Simulation summary

| compound | symmetry | method | result |
|---|---|---|---|
| barium hexaferrite | #194 | r2SCAN+D4 | unit cell volume (Z = 2) 687.4 Å³ |
| CaMg2 | Fd-3m | r2SCAN | unit cell volume 680.4 Å³; number of atoms in the cell 24 |